Simulation summary

compound & symmetry & theory & result \\
\hline
S$_{3}$Sc$_{2}$ & C2/m & GAM & wavenumber of the lowest-lying optical phonon at the Brillouin zone centre (negative if imaginary) 68.94 cm^-1 \\
VNi2Zn3 & P4/mmm & HISS & electronic density of states near the Fermi level (within about 0.2 eV) 0.326 states/eV per atom \\